DFT results

| crystal | space group | functional | σ_abs/V for a small spherical nanoparticle in water at λ = 400–700 nm [μm²/μm³] | σ_abs/V for a small spherical nanoparticle in water at λ = 700–1350 nm [μm²/μm³] |
|---|---|---|---|---|
| tetragonal Zr4CN | I41md | r²SCAN | 16 | 7.8 |
| tetragonal Sr2PdAgN | P4/mmm | r²SCAN | 23 | 8.6 |